First-principles data

Calculations on MnAg₈ [I4/mmm] with HSE06 (remark: not the ground state) yield an average DOS within approximately ±0.2 eV of the Fermi level of 0.264 states/eV per atom, a DOS spin polarization near EF of -9.05 % and a maximum site-projected spin moment of 4.695 Bohr magnetons.
Calculations on InPbSb [P6₃mc] ((0001)-plane biaxial strain: -3%) with HSE06 yield an average DOS within approximately ±0.2 eV of the Fermi level of 0.304 states/eV per atom.
Calculations on Mn₂FeIn [P4/mmm] with PBEsol+SOC yield an average DOS within approximately ±0.2 eV of the Fermi level of 1.043 states/eV per atom, a maximum site-projected spin moment of 2.592 Bohr magnetons and a maximum magnitude of the site-projected orbital moment of 0.051 Bohr magnetons.
Calculations on SnHfWS6 [P3m1] with rev-vdW-DF2 yield an average DOS within approximately ±0.2 eV of the Fermi level of 0.209 states/eV per atom.
With LDA, we obtain for SrAuGa₂Sn [Imm2] an average DOS within approximately ±0.2 eV of the Fermi level of 0.279 states/eV per atom.
Calculations on a (101) slab of ZrTa₅Nb₄ [P4/mmm] (slab thickness = 9.7 Å) with HSE06 yield an average DOS within approximately ±0.2 eV of the Fermi level of 0.798 states/eV per atom.
With r2SCAN+SOC, we obtain for Li₂Ga [Cmcm] (-1% [010] uniaxial strain) an average DOS within approximately ±0.2 eV of the Fermi level of 0.212 states/eV per atom, an energy relative to the unstrained structure of 0.269 meV/atom and a uniaxial stress (tension positive) of -0.562 GPa.
With LAK, we obtain for IrGe [P63/mmc] (on the lattice of IrSn) an average DOS within approximately ±0.2 eV of the Fermi level of 0.476 states/eV per atom and an average electron speed at the Fermi level of 6.513 10⁵ m/s.
Calculations on niobium (Nb) ((110)-plane biaxial strain: -0.8%) with HSE06 yield an average DOS within approximately ±0.2 eV of the Fermi level of 1.246 states/eV per atom, an average electron speed at the Fermi level of 6.729 10⁵ m/s, an energy relative to the unstrained structure of 0.507 meV/atom and an average in-plane stress (σxx + σyy)/2 (tensile > 0) of -0.929 GPa.
Calculations on Pt₂Si₃ [P6₃/mmc] with rSCAN yield an average DOS within approximately ±0.2 eV of the Fermi level of 0.255 states/eV per atom.
Calculations on LaRuSnSi [P2₁/m] with LDA yield an average DOS within approximately ±0.2 eV of the Fermi level of 0.389 states/eV per atom.
With PBEsol, we obtain for Pt₅Ag [P4/mmm] an average DOS within approximately ±0.2 eV of the Fermi level of 1.424 states/eV per atom.